DFT results

Q: What does r²SCAN+U shifted to the HSE06 gap give for Mn3O2F4 (P42/mnm)?
A: The refractive index at 589 nm (across c) is 1.87 and the refractive index at 589 nm (along c) is 2.04.

Q: What does r²SCAN give for CsReOF6 (P21/c, #14)?
A: The electrons per atom (filled shells, F 2p) is 5.5 and the band centre from the valence band top (filled shells, F 2p) is -2.22 eV.

Task: estimate the r²SCAN result for YBO3(101) surface (Pnma, #62).
Answer: surface energy 0.85 J/m²

Task: estimate the r²SCAN result for LiTiO(PO4) (P-1).
Answer: elastic constant (C11) 122 GPa, elastic constant (C12) 56.7 GPa, elastic constant (C13) 82.6 GPa, elastic constant (C22) 159 GPa, elastic constant (C23) 57.7 GPa and elastic constant (C33) 181 GPa

Q: What does PBEsol+DMFT at 600 K with a fixed double counting give for Zr6MnRu3Al2O2 (Imm2, #44)?
A: The magnetic ions' share of the states at the poorer edge of the gap by DMFT, taken as 0 if there is no gap or a wide band sets it is 0.00 %.

Q: What does r²SCAN give for K4In2Si8O21 (P21/c, #14)?
A: The field gradient Vzz (In) is 11.1 ×10²¹ V/m², the field gradient's asymmetry (In) is 0.11, the quadrupole coupling size (In) is 208 MHz and the highest NQR line (In) is 34.6 MHz.

Task: estimate the PBEsol result for BaSrSc4In2Ga2 (Amm2, #38).
Answer: lowest optical phonon at the zone centre (negative if imaginary) 53.98 cm⁻¹

Q: What does r²SCAN give for β-Cu5O2(SeO3)2Cl2?
A: The bulk over shear modulus is 1.74, the longitudinal sound speed is 3.80 km/s, the transverse sound speed is 2.17 km/s, the mean sound speed is 2.41 km/s, the Debye temperature is 296 K and the minimum lattice thermal conductivity is 0.77 W/(m K).

Task: estimate the r²SCAN result for InGaS3 (P61).
Answer: electron effective mass 0.27 electron masses

Task: estimate the PET-OMat-S (machine-learned potential) result for Ti2NbSn (Fm-3m, #225).
Answer: bulk modulus 131 GPa

Q: What does r²SCAN give for Co3AuSi6 (R-3m, #166)?
A: The states at the Fermi level per eV per atom of its element (Co 3d) is 0.54, the states at the Fermi level per eV per atom of its element (Au 5d) is 0.11 and the states at the Fermi level per eV per atom of its element (Si 3p) is 0.28.

Q: What does r²SCAN+rVV10 give for melt-quenched amorphous Sb29Ge10Se61 (remark: a learned potential made the glass)?
A: The harmonic heat capacity (500 K) is 0.271 J/(g K) and the harmonic heat capacity (600 K) is 0.272 J/(g K).

Task: estimate the rev-vdW-DF2 result for NbPtS2Te2 (P1, #1) (remark: doubtful: it relaxed to a cell whose proportions differ from the given one's by over 8%).
Answer: density of states within about 0.4 eV of the Fermi level 0.557 states/eV per atom

Task: estimate the r²SCAN+rVV10 result for an orthorhombic Pd2B(110)/tetragonal BaSe3(100) junction.
Answer: shortest distance across 1.98 Å and interface dipole -0.35 eV

Task: estimate the r²SCAN result for ZrCu2Al5 (I4/mmm, #139).
Answer: interband ε2 (3 eV) 23 and interband ε2 (5 eV) 8.5

Q: What does r²SCAN give for YV6Sn2Ge4 (P6/mmm, #191)?
A: The plasma frequency is 2.16 eV, the rms Fermi velocity is 3.41 ×10⁵ m/s, the resistivity times mean free path is 38.0 ×10⁻¹⁶ Ω m², the lowest plasma frequency is 2.12 eV, the highest plasma frequency is 2.23 eV and the resistivity times mean free path along best axis is 35.7 ×10⁻¹⁶ Ω m².

Q: What does r²SCAN give for CaCuGe (P63/mmc, #194)?
A: The unscreened plasma energy of free electrons is 4.93 eV, the least unscreened plasma energy over polarisations is 3.44 eV, the lowest plasmon is 3.35 eV, the width of clear window above plasmon is 0.00 eV, the sunlight absorbed by an opaque piece is 43 % and the daylight through a 10 nm film is 31 %.

Q: What does r²SCAN give for Zn2SeS (P3m1)?
A: The largest shear thickness coupling k2 is 0.4 %, the largest clamped film e31f is 0.12 C/m² and the largest harvesting figure is 0.2 GPa.

Task: estimate the r²SCAN+rVV10 result for CdGa2Te2Se2 (C2, #5).
Answer: elastic constant (C44) 29.9 GPa, elastic constant (C55) 15.2 GPa, elastic constant (C66) 27.2 GPa, elastic constant (C15) -1.9 GPa, elastic constant (C25) -0.2 GPa and elastic constant (C35) 0.6 GPa

Q: What does r²SCAN on a learned potential's paths give for silicon diffusing interstitially in Ti2GeSi3 (C2221, #20) (path: the easiest)?
A: The migration barrier is 0.06 eV.

Task: estimate the r²SCAN+rVV10 result for La4ZrAs5 (I4, #79).
Answer: formation energy -1.68 eV per atom

Task: estimate the PBEsol result for Sc4Ir2CoNi (R-3m) (2 + 2 superlattice).
Answer: volume 15.6 Å³ per atom

Q: What does r²SCAN give for Ba3Ag4Al4 (Cmcm)?
A: The plasma frequency is 1.72 eV, the rms Fermi velocity is 2.88 ×10⁵ m/s, the resistivity times mean free path is 52.7 ×10⁻¹⁶ Ω m², the lowest plasma frequency is 1.60 eV, the highest plasma frequency is 1.78 eV and the resistivity times mean free path along best axis is 47.8 ×10⁻¹⁶ Ω m².

Q: What does diffusion Monte Carlo on cohesion (with LDA's fixed nodes, against r²SCAN+rVV10) give for As2S5 (Fdd2)?
A: The correction by diffusion Monte Carlo to the cohesive energy is -0.13 eV per atom.

Q: What does r²SCAN give for AcAgO2 (P63/mmc, #194)?
A: The bulk modulus is 90 GPa.

Q: What does r²SCAN+rVV10 shifted to the HSE06 gap give for Rb4I3Br (Cmmm, #65)?
A: The onset of direct absorption at 1 per μm is 4.93 eV, the calculated onset above band gap is 0.06 eV, the onset of direct absorption at 10 per μm is 5.89 eV, the direct absorption at 589 nm is 0.00 per μm and the efficiency of an ideal solar cell 0.5 μm thick by direct absorption is 0.0 %.

Task: estimate the r²SCAN result for Sr3Cu2Si2 (C2/m, #12).
Answer: volume 25.7 Å³ per atom

Q: What does r²SCAN give for NiAlO3 (P-1, #2)?
A: The calculated band gap is 0.79 eV.

Q: What does PBE+D3 give for BaNd2ZnO5 (I4/mcm, #140)?
A: The formation energy is -2.83 eV per atom.

Q: What does r²SCAN give for BaIr2GaP (I4mm, #107)?
A: The mean interband ε2 from 800 to 2500 nm is 17.

Task: estimate the r²SCAN with HSE06 band edges result for a nickel-for-magnesium substitution (Ni(Mg)) in MgCuAs (P4/nmm, #129).
Answer: transition level above valence band (0/-1) 0.10 eV, transition level below conduction band (0/-1) 0.13 eV, transition level above valence band (-1/-2) 0.10 eV and transition level below conduction band (-1/-2) 0.12 eV

Q: What does r²SCAN give for Ca2MgZn5 (Cmcm, #63)?
A: The colour CIELAB (L*) is 87, the colour CIELAB (a*) is 1, the colour CIELAB (b*) is 9 and the colour CIELAB (C*) is 9.